Simulation summary

PET-OMAD-S (machine-learned potential) predicts that V₆PdSi (Pm3̄) has a min. optical phonon freq. at Γ (imag. as negative) of 162.0 cm^-1, an average linear CTE at 300 K of 7.647 ×10⁻⁶ K⁻¹, an average Grüneisen parameter at 300 K of 1.554, a heat capacity at 300 K under constant pressure of 182.64 J/(mol K) and a 298.15 K entropy of 204.48 J/(mol K).
DFT-r2SCAN predicts that MgCd₂Sn (P4/mmm) has a min. optical phonon freq. at Γ (imag. as negative) of 59.94 cm^-1, an average linear CTE at 300 K of 28.21 ×10⁻⁶ K⁻¹, an average Grüneisen parameter at 300 K of 2.488, a heat capacity at 300 K under constant pressure of 104.92 J/(mol K) and a 298.15 K entropy of 193.92 J/(mol K).